Calculated properties

Q: What does HSE12s give for Ti5TaAl2C4 (space group P3m1)?
A: The theoretical band gap is 0.00 eV.

Task: estimate the r²SCAN result for Sr2Zn3F10 (space group C2/m).
Answer: closest Zn–F contact distance 1.95 Å and closest Sr–F contact distance 2.49 Å

Q: What does LDA give for a (100)-oriented surface of MgMnSi (space group P4/nmm) (5.7 Å thick layer)?
A: The DOS near EF (about ±0.2 eV) is 0.631 states/eV per atom, the spin polarization ratio near the Fermi energy is -21.56 % and the maximum spin magnetic moment on a single atom is 3.060 μ_B.

Task: estimate the r²SCAN result for interstitial O in HgCd2O3 (space group R-3m).
Answer: O–host binding energy for a single guest atom -1.09 eV, V(host + one O atom) − V(host) 12.7 Å³ and Δμ_tot of the cell upon incorporation of a single O atom 0.00 μ_B

Q: What does r2SCAN+rVV10 give for Rb2AgVS4 (space group Fddd)?
A: The G is 9.6 GPa, the Young modulus is 25.0 GPa, the Poisson's ratio ν is 0.31, the D_calc is 3.46 g cm⁻³, the bulk modulus of elasticity is 20.4 GPa and the elastic anisotropy index Aᵁ is 1.8.

Q: What does r²SCAN give for CuAu3F9 (space group C2221)?
A: The convex hull distance ΔE_hull is 65 meV per atom, the crystal binding energy relative to isolated atoms is 2.91 eV atom⁻¹, the D_calc is 7.21 g cm⁻³ and the energy of formation including the spin-orbit interaction is -1.230 eV atom⁻¹.

Q: What does r²SCAN give for TiCrAs2 (space group P-3m1)?
A: The bulk elastic modulus is 107 GPa.

Task: estimate the r2SCAN+rVV10 result for a film of P6/mmm LaZn5 (10-10) on Cmc21 SrBi2Ta2O9 (110) (remark: this method failed a lab check: work of separation).
Answer: W_sep 2.37 J/m2